{"compound": "Zn2Si", "space_group": "Fm-3m", "method": "PBEsol", "remark": "without LO-TO splitting", "ω_max(Γ) [cm-1]": 250}
{"compound": "LuTiTaO6", "space_group": "P-31c", "system": "in the unit cell of LaTiTaO6", "method": "HSE06+BSE", "remark": "doubtful", "Eb^exc of the direct-exciton ground state [eV]": 0.788, "energy of the lowest optically active exciton [eV]": 4.149, "refractive index n at 589 nm with electron-hole interaction": 2.286}
{"compound": "Ca5MgTe6", "space_group": "C2/m", "system": "Nd-on-Ca substitution (Nd(Ca)), Wyckoff site 4g, x = 0, y = 0.33, z = 0", "method": "HSE06", "remark": "4f levels left out", "transition level ε(+/0) measured from the VBM [eV]": 2.20, "transition level ε(+/0) measured down from the CBM [eV]": 0.17}
{"compound": "half-Heusler ZrIrAs", "space_group": "F-43m", "method": "r2SCAN shifted to the HSE06 gap", "absorption coefficient at 589 nm from direct transitions [per μm]": 7.9, "ideal PCE at 0.5 μm absorber thickness (direct transitions only) [%]": 29.9}
{"compound": "trigonal MgI2(0001) with a monoclinic HfZrO4(001) [ferroelectric hafnia (100)] overlayer", "method": "r2SCAN+rVV10 with HSE06 band edges", "valence-band offset (film minus the substrate) [eV]": -2.08, "conduction-band offset (film minus the substrate) [eV]": -0.50}
{"compound": "Co(PF6)2", "space_group": "P-1", "method": "HSE06", "largest absolute integrated magnetization in any Co atomic sphere [Bohr magnetons]": 2.68}
{"compound": "Rh2O2F3", "space_group": "C2/c", "method": "r2SCAN", "DOS at the Fermi level [per eV per atom]": 0.25}
{"compound": "TaTi5C4", "space_group": "P3m1", "method": "MS-PBEl", "remark": "doubtful: it includes the strain energy of another functional's geometry", "formation energy from the elements [eV/atom]": -0.67}
{"compound": "Ti3Ta2Mo3", "space_group": "Immm", "method": "r2SCAN", "400–700 nm absorption cross section per volume of a sphere in water in the small-particle limit [μm²/μm³]": 13, "700–1350 nm absorption cross section per volume of a sphere in water in the small-particle limit [μm²/μm³]": 4.4}
{"compound": "Pt", "space_group": "R-3m", "method": "vdW-DF-cx", "DOS near EF (about ±0.2 eV) [states/eV per atom]": 1.895, "average electron speed at the Fermi level [10⁵ m/s]": 3.383}
{"compound": "Sr2Au6Ge3", "space_group": "P-62m", "method": "r2SCAN", "zz component of the Sr electric-field-gradient tensor in its principal axis system [×10²¹ V/m²]": 1.47, "EFG asymmetry (Sr)": 0.00, "Sr quadrupolar coupling constant CQ (absolute value) [MHz]": 10.9, "highest-frequency Sr NQR line [MHz]": 1.81, "zz component of the Ge electric-field-gradient tensor in its principal axis system [×10²¹ V/m²]": 1.53}
{"compound": "AgHfF6", "space_group": "Fm-3m", "method": "r2SCAN", "computed bandgap [eV]": 0.31}
{"compound": "KIn(SeO3)2", "space_group": "Pnma", "method": "r2SCAN", "average on-site force constant of K [N/m]": 48, "average on-site force constant of In [N/m]": 248, "average on-site force constant of Se [N/m]": 554, "average on-site force constant of O [N/m]": 227}
{"compound": "Pt6Si5", "space_group": "P2_1/m", "method": "r2SCAN", "C44 [GPa]": 75.5, "C55 [GPa]": 77.6, "C66 [GPa]": 89.7, "C15 [GPa]": -17.2, "C25 [GPa]": 1.8, "C35 [GPa]": -20.1}
{"compound": "PdAuBi4", "space_group": "I4/mcm", "method": "r2SCAN+rVV10", "ρ × λ (worst axis) [×10⁻¹⁶ Ω m²]": 18.8}
{"compound": "Lu6RuO12", "space_group": "R-3", "method": "r2SCAN", "average on-site force constant of Lu [N/m]": 219, "average on-site force constant of Ru [N/m]": 517, "average on-site force constant of O [N/m]": 178}
{"compound": "W4Ni9", "space_group": "R-3m", "system": "neutral W-site vacancy (V(W)) (16-fold site), nickel-rich, 52 atoms/cell", "method": "MACE-MPA-0 (machine-learned potential)", "formation energy [eV]": 2.73}
{"compound": "C10H14LiN5O3", "space_group": "P-1", "method": "r2SCAN+rVV10", "C 2p orbital occupancy per atom": 2.7, "centre of gravity of the occupied C 2p states with respect to the top of the valence band [eV]": -4.84, "O 2p orbital occupancy per atom": 4.5, "centre of gravity of the occupied O 2p states with respect to the top of the valence band [eV]": -3.32, "N 2p orbital occupancy per atom": 3.4, "centre of gravity of the occupied N 2p states with respect to the top of the valence band [eV]": -3.13}
{"compound": "B1 BaSe", "system": "As-on-Se substitution (As(Se))", "method": "r2SCAN+rVV10 with HSE06 band edges", "zero-phonon line (ZPL) for electron capture at q = 0 [eV]": 1.43, "relaxation energy for electron capture in charge state 0 [eV]": 0.44, "mean phonon energy of the q → q − 1 electron-capture transition with q = 0 [meV]": 16, "Huang–Rhys factor (lower bound) for electron capture in the 0 charge state": 27.8, "classical energy barrier to non-radiative electron capture by the defect in charge state 0 [eV]": 0.57, "vertical emission energy for radiative electron capture by the 0 state [eV]": 1.00}
{"compound": "La6MgGe2S14", "space_group": "P3", "system": "for T = 600 K", "method": "r2SCAN", "median mean free path of heat carriers [nm]": 26, "median speed of heat-carrying phonons [km s⁻¹]": 2.6, "median phonon lifetime (heat-carrying modes) [ps]": 8.2}
{"compound": "CaZn(CO3)2", "space_group": "R-3", "system": "Cl on O's site", "method": "r2SCAN with HSE06 band edges", "ZPL for capture of a valence-band hole (initial charge state 0) [eV]": 3.99, "relaxation energy for hole capture in charge state 0 [eV]": 2.52, "average phonon energy ⟨ħω⟩ for hole trapping at a defect of charge 0 [meV]": 73, "lower limit of the Huang-Rhys parameter for hole capture at q = 0": 34.7, "classical hole capture barrier from the configuration coordinate diagram (initial charge 0) [eV]": 0.21, "peak photon energy emitted if hole capture by the 0 charge state is radiative [eV]": 1.47}
{"compound": "GdMnB4", "space_group": "Pbam", "method": "r2SCAN", "logarithmic derivative of the magnetic moment with respect to volume": 0.62, "modulus of hydrostatic compression [GPa]": 188}
{"compound": "Na14Cd2O9", "space_group": "P-3", "system": "interstitial O, in the growth that favours it most", "method": "r2SCAN with HSE06 band edges", "formation energy at the VBM for charge state 0 [eV]": 0.81, "formation energy at the VBM for charge state -1 [eV]": 3.56, "formation energy at the VBM for charge state -2 [eV]": 6.49}
{"compound": "SrSe2", "space_group": "I4/mcm", "method": "r2SCAN + spin-orbit coupling", "remark": "The undoped crystal's own electrons and holes change the coefficient by 10 μV/K or more up to 10¹⁸ per cm³ at 900 K, and the second set's often at heavier doping and lower temperature too. Those values hang on the gap, and on giving electrons and holes the same relaxation time. r2SCAN usually makes a gap too narrow. HSE06 gives these bands a gap of 1.47 eV", "intrinsic electrical conductivity in the a direction divided by the relaxation time at 600 K [×10¹⁸ per Ω m s]": 0.0013, "intrinsic electrical conductivity in the a direction divided by the relaxation time at 900 K [×10¹⁸ per Ω m s]": 0.054, "undoped conductivity σ along lattice vector c divided by scattering time τ at 600 K [×10¹⁸ per Ω m s]": 0.00020, "undoped conductivity σ along lattice vector c divided by scattering time τ at 900 K [×10¹⁸ per Ω m s]": 0.0073}
{"compound": "Cu3Zn4Al", "space_group": "C2/m", "method": "r2SCAN", "C44 [GPa]": 85.9, "C55 [GPa]": 28.8, "C66 [GPa]": 84.5, "C15 [GPa]": 29.0, "C25 [GPa]": -11.8, "C35 [GPa]": -8.7}
{"compound": "tetragonal TaRu", "system": "biaxially strained by -1% in the (100) plane", "method": "PBEsol+DMFT", "largest persistent d-electron local moment in the paramagnet [Bohr magnetons]": 0.106, "largest instantaneous d-shell magnetic moment [Bohr magnetons]": 1.499, "quasiparticle mass enhancement": 1.080}
{"compound": "Ga incorporated on Ge or Si sites at the boundary between the Si0.5Ge0.5 layer and the underlying Si(111)", "system": "1.95×10¹⁴/cm²", "method": "HSE06", "remark": "the alloy is an ordered stand-in", "ΔE vs. main interface site (Si site, Si interior) [eV]": 0.31, "substitutional impurity energy on the silicon site in the second atomic plane of Si0.5Ge0.5, referenced to the principal interface site [eV]": 0.00, "energy change on moving the impurity from the main interface site to the Si site in the bulk of Si0.5Ge0.5 [eV]": -0.03}
{"compound": "LiSr2InBr6", "space_group": "R3", "method": "r2SCAN+rVV10 shifted to the HSE06 gap", "direct absorption onset at α = 1 μm⁻¹ [eV]": 4.05, "computed offset of the absorption onset above the band gap [eV]": 0.04, "direct absorption onset at α = 10 μm⁻¹ [eV]": 4.39, "absorption coefficient at 589 nm from direct transitions [per μm]": 0.00, "ideal PCE at 0.5 μm absorber thickness (direct transitions only) [%]": 0.0}
{"compound": "Cu2Cr3SnS8", "space_group": "R-3m", "system": "for T = 600 K", "method": "r2SCAN", "size of cubic forces relative to harmonic forces in per cent for classical thermal motion": 25, "% of heat-carrying phonon scattering from 4ph processes": 12, "percentage of lattice thermal conductivity from wave-like tunnelling": 4}
{"compound": "W5Mo7", "space_group": "P2/m", "system": "(001)-plane biaxial strain: +2%, cell clamped out of plane", "method": "r2SCAN", "589 nm reflectivity [%]": 58.08, "k at 589 nm": 3.635, "refractive index at a wavelength of 193 nm": 0.982, "k at 193 nm": 3.296}
{"compound": "AgHgRhCl6", "space_group": "P-31c", "method": "r2SCAN", "average net Bader charge per Ag atom [e]": 0.69, "average net Bader charge per Hg atom [e]": 0.94, "average net Bader charge per Rh atom [e]": 1.03, "average net Bader charge per Cl atom [e]": -0.44}
{"compound": "2H-VS2", "method": "HSE06", "computed bandgap [eV]": 0.71}